PBEsol+DMFT predicts that tetragonal VMn2 (space group I4/mmm, No. 139) has a maximum long-time d-shell magnetic moment in the paramagnetic phase of 0.459 Bohr magnetons, a highest instantaneous on-site magnetic moment of the d electrons of 2.012 Bohr magnetons and a ratio of the quasiparticle effective mass to the band mass of 1.489. PBEsol+DMFT gives RhMnNi2Se8 (space group C2/m) (at 1 GPa) (remark: not the ground state) a maximum long-time d-shell magnetic moment in the paramagnetic phase of 3.156 Bohr magnetons and a highest instantaneous on-site magnetic moment of the d electrons of 3.398 Bohr magnetons. PBEsol+DMFT predicts that cubic HfFe5 (space group F-43m, No. 216) (+2.4% [110] uniaxial strain) has a maximum long-time d-shell magnetic moment in the paramagnetic phase of 2.536 Bohr magnetons and a highest instantaneous on-site magnetic moment of the d electrons of 2.769 Bohr magnetons. PBEsol+DMFT gives rhombohedral Co4PtMn3 (space group R3m, No. 160) a maximum long-time d-shell magnetic moment in the paramagnetic phase of 2.041 Bohr magnetons, a highest instantaneous on-site magnetic moment of the d electrons of 2.777 Bohr magnetons and a ratio of the quasiparticle effective mass to the band mass of 2.352. PBEsol+DMFT predicts that CrCu3 (space group I4/mmm) has a maximum long-time d-shell magnetic moment in the paramagnetic phase of 4.142 Bohr magnetons and a highest instantaneous on-site magnetic moment of the d electrons of 4.254 Bohr magnetons. PBEsol+DMFT predicts that Hf2ZrCo3 (space group P4/mmm) has a maximum long-time d-shell magnetic moment in the paramagnetic phase of 0.581 Bohr magnetons and a highest instantaneous on-site magnetic moment of the d electrons of 1.524 Bohr magnetons. PBEsol+DMFT predicts that Ta4VN5 (space group P-6m2) has a maximum long-time d-shell magnetic moment in the paramagnetic phase of 0.000 Bohr magnetons and a highest instantaneous on-site magnetic moment of the d electrons of 1.683 Bohr magnetons. PBEsol+DMFT gives orthorhombic Mo2RhPt (space group Cmmm, No. 65) (shear strain of +2.25% between the [100] and [010] directions) a maximum long-time d-shell magnetic moment in the paramagnetic phase of 0.157 Bohr magnetons, a highest instantaneous on-site magnetic moment of the d electrons of 1.774 Bohr magnetons and a ratio of the quasiparticle effective mass to the band mass of 1.136. PBEsol+DMFT predicts that rhombohedral BiFeO3 (space group R3c, No. 161) (-1% biaxial strain parallel to (10-10)) has a maximum long-time d-shell magnetic moment in the paramagnetic phase of 4.682 Bohr magnetons and a highest instantaneous on-site magnetic moment of the d electrons of 4.711 Bohr magnetons. PBEsol+DMFT predicts that rhombohedral Ti2V3Rh (space group R-3m, No. 166) (at the lattice parameters of Hf2V3Rh) has a maximum long-time d-shell magnetic moment in the paramagnetic phase of 0.226 Bohr magnetons, a highest instantaneous on-site magnetic moment of the d electrons of 1.962 Bohr magnetons and a ratio of the quasiparticle effective mass to the band mass of 1.292. PBEsol+DMFT gives tetragonal Zr2Fe (space group I4/mmm, No. 139) a maximum long-time d-shell magnetic moment in the paramagnetic phase of 0.625 Bohr magnetons, a highest instantaneous on-site magnetic moment of the d electrons of 1.770 Bohr magnetons and a ratio of the quasiparticle effective mass to the band mass of 1.594. PBEsol+DMFT predicts that orthorhombic ordered Zr0.5Ti0.5S (space group Pmma, No. 51) (superlattice with a 1 + 1 repeat) has a maximum long-time d-shell magnetic moment in the paramagnetic phase of 0.218 Bohr magnetons, a highest instantaneous on-site magnetic moment of the d electrons of 1.628 Bohr magnetons and a ratio of the quasiparticle effective mass to the band mass of 1.187. PBEsol+DMFT gives the C54 TiSi2(110) surface (space group Fddd, No. 70) (4.1 Å slab) a maximum long-time d-shell magnetic moment in the paramagnetic phase of 0.186 Bohr magnetons, a highest instantaneous on-site magnetic moment of the d electrons of 1.637 Bohr magnetons and a ratio of the quasiparticle effective mass to the band mass of 1.188. PBEsol+DMFT predicts that cubic V (space group Fd-3m, No. 227) has a maximum long-time d-shell magnetic moment in the paramagnetic phase of 0.338 Bohr magnetons, a highest instantaneous on-site magnetic moment of the d electrons of 1.997 Bohr magnetons and a ratio of the quasiparticle effective mass to the band mass of 1.277. PBEsol+DMFT gives MnFePdNi5 (space group Amm2) a maximum long-time d-shell magnetic moment in the paramagnetic phase of 3.649 Bohr magnetons and a highest instantaneous on-site magnetic moment of the d electrons of 3.786 Bohr magnetons. PBEsol+DMFT predicts that ScPdPtZn (space group F-43m) has a maximum long-time d-shell magnetic moment in the paramagnetic phase of 0.001 Bohr magnetons, a highest instantaneous on-site magnetic moment of the d electrons of 0.674 Bohr magnetons and a ratio of the quasiparticle effective mass to the band mass of 1.004. PBEsol+DMFT predicts that SrMn2F6 (space group P-31m) has a maximum long-time d-shell magnetic moment in the paramagnetic phase of 4.917 Bohr magnetons and a highest instantaneous on-site magnetic moment of the d electrons of 4.925 Bohr magnetons. PBEsol+DMFT predicts that a neutral Fe-on-Sn antisite in TaMnFeSn (space group F-43m) (32-atom cell) has a maximum long-time d-shell magnetic moment in the paramagnetic phase of 2.339 Bohr magnetons and a highest instantaneous on-site magnetic moment of the d electrons of 2.638 Bohr magnetons. PBEsol+DMFT predicts that W2TiSiC4 (space group P3m1) (+2% biaxial strain in the (0001) plane) has a maximum long-time d-shell magnetic moment in the paramagnetic phase of 0.048 Bohr magnetons, a highest instantaneous on-site magnetic moment of the d electrons of 1.475 Bohr magnetons and a ratio of the quasiparticle effective mass to the band mass of 1.020. PBEsol+DMFT gives GdNiO2 (space group P4/mmm) a maximum long-time d-shell magnetic moment in the paramagnetic phase of 0.733 Bohr magnetons and a highest instantaneous on-site magnetic moment of the d electrons of 1.077 Bohr magnetons. PBEsol+DMFT gives MgNi2Al (space group P4/mmm) a maximum long-time d-shell magnetic moment in the paramagnetic phase of 0.058 Bohr magnetons, a highest instantaneous on-site magnetic moment of the d electrons of 0.904 Bohr magnetons and a ratio of the quasiparticle effective mass to the band mass of 1.211. PBEsol+DMFT gives a chromium substitutional on tungsten (Cr_W) (site 1 of 2) in monoclinic W2VSnS8 (space group Cm, No. 8) (on 1 of 4 sublattice sites) a maximum long-time d-shell magnetic moment in the paramagnetic phase of 1.119 Bohr magnetons and a highest instantaneous on-site magnetic moment of the d electrons of 2.311 Bohr magnetons. PBEsol+DMFT gives Pd a maximum long-time d-shell magnetic moment in the paramagnetic phase of 0.133 Bohr magnetons, a highest instantaneous on-site magnetic moment of the d electrons of 0.735 Bohr magnetons and a ratio of the quasiparticle effective mass to the band mass of 1.288. PBEsol+DMFT predicts that the inverse Heusler Mn2CoGa(110) surface (space group F-43m, No. 216) (6.0 Å slab) has a maximum long-time d-shell magnetic moment in the paramagnetic phase of 3.428 Bohr magnetons and a highest instantaneous on-site magnetic moment of the d electrons of 3.594 Bohr magnetons.